DFT results

According to optB88-vdW, the Ta-Fe-Co compound Ta4FeCo (space group No. 97) has a volume of the conventional unit cell of 186.7 Å³ and a number of formula units Z of 2.
According to PET-MAD-S 1.6 (machine-learned potential), InGa5P6 (indium gallium phosphide) (space group No. 115) has a volume of the conventional unit cell (Z = 1) of 253.0 Å³.